According to DFT (PBEsol), a (010)-oriented surface of monoclinic K2BaCd2Te4 (C2/m, monoclinic) (t_film = 6.9 Å) has a surface ionization energy of 3.29 eV.
At the r2SCAN meta-GGA level, the (100) surface of stishovite (SiO2) (P42/mnm) (8.4 Å film) shows a surface ionization energy of 9.07 eV. Experiment gives SiO2 (amorphous) a surface ionisation energy of 9.4 eV.
According to HSE06 hybrid DFT, a (0001)-oriented surface of rhombohedral CaFe2O(BO3)2 (R32, rhombohedral) (terminated by half a plane of Ca over O3B, from the bulk band edges) has a surface ionization energy of 5.70 eV.
At the r2SCAN+U level, a (10-11)-oriented surface of rhombohedral CuFeO3 (R-3, rhombohedral) (terminated by O over Cu, O and Fe, from the bulk band edges) shows a surface ionization energy of 6.53 eV.
At the r2SCAN+U+rVV10 level, a (001)-oriented surface of triclinic C4H20MnN4O18V6 (P-1, triclinic) (terminated by O (out of V2OH) over V, half a plane of O, O, OH, OH2, CH, V2H (out of V2OH) and CNH, from the bulk band edges) shows a surface ionization energy of 7.88 eV.
At the r2SCAN meta-GGA level, a (001)-oriented surface of orthorhombic Hf2N2S (Immm, orthorhombic) (terminated by half a plane of S over Hf, from the bulk band edges) shows a surface ionization energy of 6.53 eV.
According to HSE06 hybrid DFT, a 2D sheet of Bi2O2ClBr (biaxial in-plane strain ε = +1%) has an ionization energy of 8.11 eV.
At the r2SCAN+rVV10 level, the (102) surface of LiMgSb (P42/mmc) shows a surface ionization energy of 3.95 eV.
According to r2SCAN+rVV10, the (100) surface of Ca6ZrSe8 (Fm-3m) (ending in Se over Ca4Se2, from the bulk band edges) has a surface ionization energy of 5.11 eV.
At the HSE06 hybrid DFT level, a (001)-oriented surface of orthorhombic BiMnS2Cl (Pnma, orthorhombic) (terminated by Mn over S, from the bulk band edges) shows a surface ionization energy of 6.90 eV.
According to HSE06 hybrid DFT, a (210)-oriented surface of rock-salt ZnO (Fm-3m, cubic) (terminated by half a plane of ZnO over ZnO, from the bulk band edges) has a surface ionization energy of 6.05 eV. Measurements on ZnO (P63mc) find a surface ionisation energy of 8 eV (approximate).
According to r2SCAN+rVV10, a (100)-oriented surface of orthorhombic Li2CdI4 (Pnma, orthorhombic) has a surface ionization energy of 6.51 eV.